Compound; Space group; Theory; Result
film of Os(0001) on NiGe(210) (MnP structure); -; r2SCAN+rVV10; "interfacial work of separation 3.28 J/m^2; effective work of adhesion min(W_sep, 2γ_metal) 3.28 J/m^2; θc 96 deg; metal–substrate distance 1.89 Å"
TaCs5S4Br2; Amm2; r2SCAN+rVV10; "EFG tensor eigenvalue Vzz for Ta 3.21 ×10²¹ V/m²; quadrupole asymmetry parameter for tantalum 0.47; magnitude of e²qQ/h at the Ta site 246 MHz; highest nuclear quadrupole resonance frequency of tantalum 51.5 MHz; EFG tensor eigenvalue Vzz for Br -3.88 ×10²¹ V/m²; quadrupole asymmetry parameter for bromine 0.32"
BiAl4Sb3; Pmn21; r2SCAN+rVV10; "density 4.75 g/cm³; energy above the convex hull of competing phases 16 meV per atom; cohesive energy 3.40 eV per atom"
Bi2CoGaO6; Cm; r2SCAN+U; "mean net atomic charge of Bi from Bader analysis 1.95 e; mean net atomic charge of Co from Bader analysis 1.66 e; mean net atomic charge of Ga from Bader analysis 1.95 e; mean net atomic charge of O from Bader analysis -1.25 e"